[WC] ScIrCoGe in F4̄3m (remark: doubtful: it includes the strain energy of another functional's geometry): heat of formation = -0.55 eV per atom
[a learned potential] amorphous Si80La8Mg6Ti6 oxide: ρ_mass = 2.575 g cm⁻³, atomic number density = 65.857 atoms/nm³, cation coordination number (average) = 4.248
[DFT-r2SCAN] In₃PAs₂ in I4̄m2: B0 = 61 GPa
[DFT-PBEsol] CaMnAlF₇ in P2/m: heat of formation = -3.24 eV per atom
[DFT-r2SCAN] RbPbTaO₄ in P2₁/m: splitting of the top two valence bands = 0.00 eV
[r2SCAN+U] Li₃FeAl₂O₆ in Pna2₁: maximum on-site magnetic moment = 3.80 μ_B, μ0M = 0.00 T, FM stabilisation energy against the most favourable competing order = -2 meV per magnetic atom
[r2SCAN+rVV10] Na3SiTe3 in P21/c: minimum Si–Si interatomic distance = 2.36 angstrom, nearest-neighbour Si–Te distance = 2.51 angstrom, nearest-neighbour Na–Te distance = 3.06 angstrom
[r2SCAN shifted to the HSE06 gap] Ca2AgBiS4 in Fmm2: refractive index at 589 nm for light polarized along a = 3.51, RI at 589 nm (along b) = 3.18, c-axis refractive index at 589 nm = 3.51